DFT results

PET-OMat, by thermodynamic integration predicts that Ta3CoB5 in P-62m has a melting temperature Tm calculated with a foundation potential of 2066 K, a latent heat of fusion (universal MLIP) of 261.9 kJ/mol and a solid-to-liquid volume change predicted by a foundation-model potential of 6.1 %.
r2SCAN predicts that PtPd8Mn2 in C2/m has an energy above the convex hull of 35 meV per atom, a cohesive energy per atom of 4.35 eV atom⁻¹, a density of states at the Fermi energy of 0.94 per eV per atom, a band-structure Sommerfeld coefficient γ_band of 24.3 mJ/(mol K²), a ρ_calc of 11.72 g/cm^3 and an energy of formation including the spin-orbit interaction of -0.263 eV atom⁻¹.
r2SCAN, harmonic gives GaLiRb2F6 in Fm-3m (element: Li) an upper bound over lower bound of the lowest forbidden phonon frequency range (DFT-r2SCAN, 1 if there is none) of 1.05, a r2SCAN-calculated energy of zero-point motion of 43.6 meV per atom, a vibrational entropy S_vib at 298 K (r2SCAN) of 276 J/(mol K), an average vibrational frequency of Li (r2SCAN) of 218 cm^-1, a r²SCAN average force constant of lithium of 23 N/m and an RMS displacement of Li along one axis at 0 K (r2SCAN) of 0.1176 angstrom.
r2SCAN predicts that SrNaB12 in Fm-3m has an energy above the convex hull of 6 meV per atom, a cohesive energy per atom of 5.82 eV atom⁻¹, a density of states at the Fermi energy of 0.11 per eV per atom, a band-structure Sommerfeld coefficient γ_band of 3.5 mJ/(mol K²) and a ρ_calc of 2.76 g/cm^3.
r2SCAN predicts that Ba4AgZn3 in Pmm2 has an energy above the convex hull of 21 meV per atom, a cohesive energy per atom of 2.12 eV atom⁻¹, a density of states at the Fermi energy of 0.94 per eV per atom, a band-structure Sommerfeld coefficient γ_band of 17.68 mJ/(mol K²) and a ρ_calc of 4.99 g/cm^3.
r2SCAN gives TaW3 in Pm-3n a frequency of the lowest Γ-point optical mode (negative values denote imaginary frequencies) of 96.11 cm^-1, a linear CTE α_avg (300 K) of 4.926 ppm/K, a mode-averaged Grüneisen parameter at room temperature of 1.716, a Cp at room temperature of 98.16 J/(mol K) and a S(298.15 K) of 143.68 J/(mol K).
r2SCAN gives Mg3N2 in P63/mmc a CV,m at 50 K of 7.0 J/(mol K), a CV,m at 100 K of 28.5 J/(mol K), a CV,m at 200 K of 70.5 J/(mol K), a CV,m at 298 K of 93.0 J/(mol K), a CV,m at 600 K of 115.0 J/(mol K) and a CV,m at 1000 K of 121.0 J/(mol K). Measurements on Mg3N2 (Ia-3) find a heat capacity of 25 cal/(mol K) (298.15 K).
r2SCAN gives Al3AgSc4 in P4/mmm an energy above the convex hull of 10 meV per atom, a cohesive energy per atom of 4.14 eV atom⁻¹, a density of states at the Fermi energy of 0.71 per eV per atom, a band-structure Sommerfeld coefficient γ_band of 13.28 mJ/(mol K²) and a ρ_calc of 3.93 g/cm^3.
PBEsol+DMFT gives a (0 0 1)-oriented surface of Al8Co2Fe in Immm (15.9 Å thin film) (remark: not the ground state) a Sommerfeld constant of 13.95 mJ/(mol K²).
r2SCAN, harmonic, at constant volume predicts that Pd2AsTe in P-6m2 (element: Te) has a constant-volume heat capacity at 298 K (r2SCAN, harmonic approximation) of 97.2 J/(mol K).
r2SCAN+rVV10 predicts that ordered In0.5Al0.5Sb in P-4m2 has a CV,m at 50 K of 18.8 J/(mol K), a CV,m at 100 K of 32.8 J/(mol K), a CV,m at 200 K of 43.8 J/(mol K), a CV,m at 298 K of 46.8 J/(mol K), a CV,m at 600 K of 49.0 J/(mol K) and a CV,m at 1000 K of 49.6 J/(mol K).
r2SCAN+rVV10 predicts that InSr2GeTe5 in Cmc21 has an energy above the convex hull of 77 meV per atom, a cohesive energy per atom of 3.55 eV atom⁻¹, a density of states at the Fermi energy of 0.31 per eV per atom, a band-structure Sommerfeld coefficient γ_band of 6.57 mJ/(mol K²), a ρ_calc of 5.62 g/cm^3 and an energy of formation including the spin-orbit interaction of -0.975 eV atom⁻¹.
r2SCAN, harmonic, at constant volume gives tin niobate (SnNb2O6) in C2/c (element: Sn) a constant-volume heat capacity at 298 K (r2SCAN, harmonic approximation) of 174.6 J/(mol K).
PBEsol+DMFT predicts that Bi2MnZr3Sc3 in P-62m has a Sommerfeld constant of 48.816 mJ/(mol K²).
r2SCAN gives HfAlB4 in Immm an energy above the convex hull of 93 meV per atom, a cohesive energy per atom of 6.26 eV atom⁻¹, a density of states at the Fermi energy of 0.17 per eV per atom, a band-structure Sommerfeld coefficient γ_band of 2.34 mJ/(mol K²), a ρ_calc of 7.34 g/cm^3 and an energy of formation including the spin-orbit interaction of -0.473 eV atom⁻¹.
r2SCAN predicts that ZnAg3La4 in P4/mmm has an energy above the convex hull of 5 meV per atom, a cohesive energy per atom of 3.50 eV atom⁻¹, a density of states at the Fermi energy of 0.85 per eV per atom, a band-structure Sommerfeld coefficient γ_band of 16.08 mJ/(mol K²) and a ρ_calc of 7.15 g/cm^3.
r2SCAN predicts that barium gallate (BaGa2O4) in Ama2 has a CV,m at 50 K of 34.3 J/(mol K), a CV,m at 100 K of 70.7 J/(mol K), a CV,m at 200 K of 113.4 J/(mol K), a CV,m at 298 K of 136.5 J/(mol K), a CV,m at 600 K of 162.4 J/(mol K) and a CV,m at 1000 K of 170.1 J/(mol K).
r2SCAN+rVV10 predicts that CuAg4Cl7 in Cm has an energy above the convex hull of 29 meV per atom, a cohesive energy per atom of 2.84 eV atom⁻¹, a density of states at the Fermi energy of 0.58 per eV per atom, a band-structure Sommerfeld coefficient γ_band of 16.3 mJ/(mol K²) and a ρ_calc of 4.99 g/cm^3.
PBEsol+DMFT at 600 K with a fixed double counting gives HfNi3 in Pm-3m a magnetic-ion contribution to the states at the poorer edge of the DMFT gap (0 if there is no gap or a wide band sets it) of 0.00 % and an electronic heat capacity coefficient by DMFT of 4.8 mJ/(mol K²).
r2SCAN gives Al17Pd8Si4 in I41/a an energy above the convex hull of 107 meV per atom, a cohesive energy per atom of 4.33 eV atom⁻¹, a density of states at the Fermi energy of 0.27 per eV per atom, a band-structure Sommerfeld coefficient γ_band of 18.3 mJ/(mol K²) and a ρ_calc of 5.32 g/cm^3.
PBEsol+DMFT gives the (110) surface of VMn2As in Fm-3m (12.0 Å film) a Sommerfeld constant of 16.836 mJ/(mol K²).
r2SCAN gives Zr3Cu2Zn3 in P-62m an energy above the convex hull of 102 meV per atom, a cohesive energy per atom of 3.85 eV atom⁻¹, a density of states at the Fermi energy of 0.94 per eV per atom, a band-structure Sommerfeld coefficient γ_band of 17.76 mJ/(mol K²) and a ρ_calc of 7.21 g/cm^3.
r2SCAN+rVV10 predicts that a-Sb49Te51 (remark: a learned potential made the glass) has a vibrational contribution to the entropy at room temperature of 6.06 k_B per atom and an E_ZPE of 16.8 meV per atom.
r2SCAN gives ScCa in P4/nmm an energy above the convex hull of 132 meV per atom, a cohesive energy per atom of 2.92 eV atom⁻¹, a density of states at the Fermi energy of 0.87 per eV per atom, a band-structure Sommerfeld coefficient γ_band of 4.12 mJ/(mol K²) and a ρ_calc of 2.15 g/cm^3.
r2SCAN predicts that ordered Ge0.25Si0.75 in Fmm2 has a frequency of the lowest Γ-point optical mode (negative values denote imaginary frequencies) of 135.7 cm^-1, a linear CTE α_avg (300 K) of 3.072 ppm/K, a mode-averaged Grüneisen parameter at room temperature of 0.486, a Cp at room temperature of 20.74 J/(mol K) and a S(298.15 K) of 22.32 J/(mol K).
r2SCAN+U gives Cu3CeLi4F12 in Im-3 an energy above the convex hull of 27 meV per atom, a density of states at the Fermi energy of 0.76 per eV per atom, a band-structure Sommerfeld coefficient γ_band of 36.0 mJ/(mol K²) and a ρ_calc of 4.78 g/cm^3.
r2SCAN gives W5VTa2 in I4/mmm an energy above the convex hull of 49 meV per atom, a cohesive energy per atom of 7.62 eV atom⁻¹, a density of states at the Fermi energy of 0.47 per eV per atom, a band-structure Sommerfeld coefficient γ_band of 8.88 mJ/(mol K²), a ρ_calc of 17.28 g/cm^3 and an energy of formation including the spin-orbit interaction of -0.064 eV atom⁻¹.
r2SCAN predicts that Ba5AgZn4 in P4/mmm has an energy above the convex hull of 35 meV per atom, a cohesive energy per atom of 2.07 eV atom⁻¹, a density of states at the Fermi energy of 0.89 per eV per atom, a band-structure Sommerfeld coefficient γ_band of 21.0 mJ/(mol K²) and a ρ_calc of 5.15 g/cm^3.
PBEsol+DMFT gives NiHf2P in P21/m a Sommerfeld constant of 5.960 mJ/(mol K²).
r2SCAN gives TiMn2Pt9 in P4/mmm an energy above the convex hull of 5 meV per atom, a cohesive energy per atom of 5.85 eV atom⁻¹, a density of states at the Fermi energy of 0.80 per eV per atom, a band-structure Sommerfeld coefficient γ_band of 22.6 mJ/(mol K²), a ρ_calc of 17.66 g/cm^3 and an energy of formation including the spin-orbit interaction of -0.643 eV atom⁻¹.
r2SCAN gives Au2Ag2Mg in C2/m an energy above the convex hull of 24 meV per atom, a cohesive energy per atom of 3.13 eV atom⁻¹, a density of states at the Fermi energy of 0.27 per eV per atom, a band-structure Sommerfeld coefficient γ_band of 3.15 mJ/(mol K²), a ρ_calc of 12.13 g/cm^3 and an energy of formation including the spin-orbit interaction of -0.268 eV atom⁻¹.
r2SCAN gives Nb3Si2 in P4/mbm a V(300 K) of 15.99 Å^3/atom, a density at room temperature of 6.95 g/cm^3, a static-lattice bulk modulus of 202 GPa, a volumetric elastic modulus at 0 K of 199 GPa, a volumetric elastic modulus at room temperature of 196 GPa and an isobaric heat capacity at room temperature of 112.5 J/(mol K).